DFT results

Q: What does r2SCAN+U+rVV10 give for CsErMnCl6 (P312)?
A: The magnitude of the Mn quadrupole coupling constant is 2.21 MHz, the highest Mn NQR frequency is 0.662 MHz, the Vzz(Cl) is -4.54 ×10²¹ V/m², the chlorine electric field gradient (EFG) asymmetry parameter is 0.56, the magnitude of the Cl quadrupole coupling constant is 8.96 MHz and the highest Cl NQR frequency is 4.71 MHz.

Task: estimate the r2SCAN result for Sr3Ag4Al2 (C2/m).
Answer: E_f -0.26 eV atom⁻¹